DFT results

At the r2SCAN level, orthorhombic La$_2$GaGe$_2$ in #71 shows a volume of the conventional unit cell of 248.7 Å³ and a number of formula units Z of 2. According to r2SCAN, monoclinic KCu$_3$S$_2$ in #12 has a volume of the conventional unit cell of 426.2 Å³ and a number of formula units Z of 4. According to r2SCAN, Zn3BeO4 in I-42m has a cell volume V of 165.6 Å³, a number of atoms in the cell of 16 and a volume per atom of 10.35 Å³. According to r2SCAN+D3(BJ)-ATM, tetragonal Zr$_4$AgZn in #123 has a cell volume of 123.5 Å³, a number of formula units Z of 1 and a volume per atom of 20.59 Å³. At the r2SCAN level, rhombohedral Sc$_2$NbWC$_3$H in #160 shows a cell volume V (hexagonal axes) of 271.0 Å³ and a number of atoms in the cell of 24. According to LDA, hexagonal KSnP in #186 has a conventional cell volume (6 atoms) of 165.2 Å³. According to r2SCAN, orthorhombic Ti$_2$ZnO in #63 has a volume of the conventional unit cell of 200.2 Å³, a number of formula units Z of 4 and a volume per atom of 12.51 Å³. According to r2SCAN+U+rVV10, tetragonal spinel Mn$_3$O$_4$ has a volume of the conventional unit cell (Z = 4) of 313.3 Å³ and a volume per atom of 11.19 Å³.